Computed values

Within HSEsol, bromellite (BeO) (remark: the highest polar mode's) is found to have a frequency of the q = 0 transverse optical mode of 759 cm^-1. Experiment gives it a zone-centre TO phonon of 723 cm⁻¹ (wurtzite (bromellite), E1).